DFT results

According to r²SCAN+rVV10, ZnGa2Te4 (I-42m) has a magnetic moment of 0.00 μB per formula unit.

According to GGA-PBEsol, CuIn4GaO8 (F-43m) has a total magnetic moment of 0.32 μB per formula unit.

According to HSE, Co3AgCu2 (P3m1) (remark: another spin order may be lower) has a net moment per formula unit of 5.71 μB.

According to r²SCAN+rVV10, La5CuBi3 (P6_3/mcm) has a total magnetic moment per formula unit of 2.53 μB.

According to r²SCAN, Co2Pt2NiAl (P4mm) (remark: another spin order may be lower) has a net magnetic moment of 3.91 μB per formula unit.

At the r²SCAN+rVV10 level, Li2BaSnS4 (I-42m) shows a total magnetic moment of 0.00 μB per formula unit.

According to r²SCAN, FeIr4Cd3 (P4/mmm) (remark: another spin order may be lower) has a net magnetic moment of 4.48 μB per formula unit.

At the PBE+U level, elpasolite K2LiFeF6 shows a net moment of 0.00 μB/formula unit.

According to GGA-PBE, MnFe2B2 (P4/mbm) has a M_tot per f.u. of 5.77 Bohr magnetons.

According to r²SCAN, BaLaCuTe3 (Pnma) has a total magnetic moment of 0.00 μB/formula unit.

According to r²SCAN, L12 ScPt3 (Pm-3m) has a net magnetic moment of 0.00 μB/formula unit.

According to LDA, FePt2Ga (I4/mmm) has a total spin moment of 3.14 μB per formula unit.

According to r²SCAN, LuAuBe4 (F-43m) has a net magnetic moment of 1.40 μB/formula unit.

According to r²SCAN+U+rVV10, MnCrBr4 (P2_12_12) has a total magnetic moment of 0.00 μB per formula unit.

At the mTASK level, HfVSe3Te (Pm) (remark: another spin order may be lower) shows a net magnetic moment of 1.31 μB/formula unit.

According to r²SCAN, CaYCo2O6 (Imm2) has a net magnetic moment of 1.0 μB per formula unit.

At the r²SCAN+rVV10 level, Ge2RuI6 (C2/m) shows a total spin moment of 0.00 μB/formula unit.

According to r²SCAN, Ca4InGa (C2/c) has a net magnetic moment of 0.59 μB/formula unit.

According to r²SCAN, CrB-type NbB has a net magnetic moment of 0.00 μB per formula unit.

According to r²SCAN, IrCo5Ni (Cm) (remark: another spin order may be lower) has a M_tot per f.u. of 10.39 Bohr magnetons.

At the PBE+U level, Na2AgCoO3 (P-1) shows a total magnetic moment per formula unit of 0.00 μB.

At the r²SCAN level, B2 AuZn (Pm-3m) shows a total spin moment of 0.00 μB per formula unit.

According to r²SCAN, K2CrO3 (C2/c) (remark: the magnetic order is undecided) has a total magnetic moment per formula unit of 2.00 μB.

At the r²SCAN+rVV10 level, GaP3N6 (P1) shows a total magnetic moment per formula unit of 0.00 μB.

At the r²SCAN+U level, Sr2CoTcO6 (C2/m) shows a total magnetic moment of 0.00 μB/formula unit.

According to r²SCAN, Cs2LuInF6 (Fm-3m) has a magnetic moment per formula unit of 0.00 μB.

At the r²SCAN+rVV10 level, Sb8O11 (Cm) shows a total magnetic moment of 0.00 μB/formula unit.

According to r²SCAN, ZnSi2As2 (I4_1/amd) has a total spin moment per formula unit of 0.00 μB.

At the rev-vdW-DF2 level, SrBi2Se4 (R-3m) shows a net moment of 0.00 μB/formula unit.

According to r²SCAN, Rb2PdO2 (Immm) has a total spin moment of 0.00 μB/formula unit.

According to r²SCAN, Li2CoInF7 (Ima2) has a M_tot per f.u. of 0.00 Bohr magnetons.

According to r²SCAN+rVV10, Pr2TeS (R3m) (remark: 4f moments left out) has a magnetic moment per formula unit of 0.00 μB.